Computed values

Cu3CSe (Amm2) by PET-OMat-S (machine-learned potential) -> conventional cell volume 128.5 Å³, number of atoms in the cell 10
C3H12GaN (R3m) by rVV10 -> conventional cell volume (hexagonal axes) 467.9 Å³, number of atoms in the cell 51, volume per atom 9.174 Å³
Li2LuCl5 (I4/m) by PET-MAD-S 1.6 (machine-learned potential) -> conventional cell volume (16 atoms) 379.8 Å³
GdBi23TeSe29S6 (Cm) by r2SCAN+rVV10 -> conventional cell volume 3594 Å³, number of atoms in the cell 120, volume per atom 29.95 Å³
C4H8N10O8 (P-1) by r2SCAN+D4 -> conventional cell volume (30 atoms) 284.4 Å³, volume per atom 9.481 Å³
MgMnIr2 (P4/mmm) by r²SCAN -> conventional cell volume 56.84 Å³, number of formula units Z 1
Cu2NiO2 (C2/c) by r2SCAN+U -> conventional cell volume 250.8 Å³, number of atoms in the cell 20
LaFeCN (P4/nmm) by r²SCAN -> conventional cell volume (Z = 2) 97.41 Å³
CsAuO2 (C2/m) by HSE06 -> conventional cell volume (8 atoms) 168.5 Å³, volume per atom 21.07 Å³
Ba2Au2Te2Se (C2/m) by r²SCAN -> conventional cell volume (14 atoms) 496.5 Å³
Ca7Pb3N2 (Cmmm) by r²SCAN -> conventional cell volume 587.8 Å³, number of atoms in the cell 24, volume per atom 24.49 Å³
rock-salt LaSe by PET-OMAD-S (machine-learned potential) -> conventional cell volume (Z = 4) 218.2 Å³
PtNi2CuAl2 (P4mm) by MACE-MPA-0 (machine-learned potential) -> conventional cell volume 75.58 Å³, number of formula units Z 1
LiLaBi2 (P4/nmm) by r²SCAN -> conventional cell volume (Z = 2) 228.8 Å³, volume per atom 28.60 Å³
ScTiCu2 (Pmm2) by PBEsol -> conventional cell volume (4 atoms) 60.39 Å³
LiCa2Ag2 (Immm) by PBEsol -> conventional cell volume (10 atoms) 239.9 Å³